Calculated properties

Task: estimate the r2SCAN+U result for K₂Na₄Co₂O₅ [P4₂/mnm, #136].
Answer: dNN(Co–O) 1.81 angstrom, dNN(Na–O) 2.26 angstrom and dNN(K–O) 2.71 angstrom

Q: What does r2SCAN meta-GGA give for Pt₇Ag₄ [Cm, #8]?
A: The dNN(Pt–Ag) is 2.75 angstrom, the first-neighbor distance r(Pt–Pt) is 2.75 angstrom and the first-neighbor distance r(Ag–Ag) is 2.76 angstrom.

Q: What does r2SCAN meta-GGA give for K₃LiTh₂O₆ [C2/m, #12]?
A: The dNN(Th–O) is 2.33 angstrom, the dNN(Li–O) is 2.49 angstrom and the dNN(K–O) is 2.72 angstrom.

Q: What does r2SCAN+rVV10 give for BaEuPBr [R3m, #160]?
A: The dNN(Eu–P) is 2.96 angstrom, the dNN(Ba–P) is 3.14 angstrom and the dNN(Eu–Br) is 3.26 angstrom.

Q: What does r2SCAN meta-GGA give for YFe₂Al₂B [P4/mmm, #123]?
A: The dNN(Fe–B) is 2.00 angstrom, the dNN(Fe–Al) is 2.46 angstrom and the dNN(Y–B) is 2.75 angstrom.

Task: estimate the r2SCAN meta-GGA result for Ti₂CoNi₅ [Pbam, #55].
Answer: dNN(Ti–Co) 2.49 angstrom and first-neighbor distance r(Ni–Ni) 2.51 angstrom

Q: What does r2SCAN+U give for CuV2(NH3)2O6 [P2/c]?
A: The dNN(N–H) is 1.02 angstrom, the dNN(V–O) is 1.62 angstrom and the dNN(Cu–O) is 1.97 angstrom.

Task: estimate the r2SCAN meta-GGA result for KClO₂ [Cmcm, #63].
Answer: dNN(Cl–O) 1.57 angstrom and dNN(K–O) 2.80 angstrom

Q: What does r2SCAN+rVV10 give for KTlPu₂Cl₈ [P2/m, #10]?
A: The dNN(Pu–Cl) is 2.84 angstrom, the dNN(K–Cl) is 3.15 angstrom and the dNN(Tl–Cl) is 3.17 angstrom.

Task: estimate the r2SCAN meta-GGA result for Ni₁₂SnSb₃ [P4/mmm, #123].
Answer: dNN(Ni–Sb) 2.59 angstrom, first-neighbor distance r(Ni–Ni) 2.60 angstrom and dNN(Ni–Sn) 2.61 angstrom

Q: What does r2SCAN+rVV10 give for CsScS2 [R-3m]?
A: The dNN(Sc–S) is 2.62 angstrom and the dNN(Cs–S) is 3.41 angstrom.

Task: estimate the r2SCAN+rVV10 result for PbAcO₂Cl [I4mm, #107].
Answer: dNN(Pb–O) 2.36 angstrom, dNN(Ac–O) 2.42 angstrom and dNN(Ac–Cl) 3.31 angstrom

Q: What does r2SCAN meta-GGA give for Y₃CuGa₃Si₂ [P6̄2m, #189]?
A: The dNN(Cu–Ga) is 2.65 angstrom, the dNN(Ga–Si) is 2.69 angstrom and the dNN(Y–Cu) is 2.79 angstrom.

Q: What does r2SCAN meta-GGA give for Ca₂Pd₃In₅ [Cmc2₁, #36]?
A: The dNN(Pd–In) is 2.72 angstrom and the dNN(Ca–Pd) is 2.89 angstrom.

Q: What does r2SCAN meta-GGA give for Li₂Mg₂PdCuSn₂ [P4̄m2, #115]?
A: The dNN(Cu–Sn) is 2.76 angstrom, the dNN(Li–Sn) is 2.76 angstrom, the dNN(Li–Mg) is 2.77 angstrom and the dNN(Mg–Pd) is 2.77 angstrom.